r2SCAN+rVV10 predicts that Ca2Pb2Mg2WTeO12 (space group #1) has a total spin moment per formula unit of 0.00 μB.
BLYP predicts that Ti3Fe5 (space group Im-3m) (remark: another spin order may be lower) has a magnetic moment of 4.36 μB/formula unit.
r2SCAN+rVV10 predicts that LaSeBr (space group #14) has a magnetic moment per formula unit of 0.00 μB.
r2SCAN+D4 gives CdZnCl4 (space group #82) a magnetic moment per formula unit of 0.00 μB.
r2SCAN predicts that Zr2Mn2Sn (space group #65) has a total magnetic moment of 0.00 μB per formula unit.
r2SCAN+rVV10 predicts that Cs2YNpS4 (space group #10) has a net moment per formula unit of 0.00 μB.
BEEF-vdW predicts that PtNi6Zn2 (space group #12) (remark: another spin order may be lower) has a net moment of 2.05 μB/formula unit.
r2SCAN+rVV10 predicts that TiRu2P3 (space group #19) has a magnetic moment per formula unit of 0.00 μB.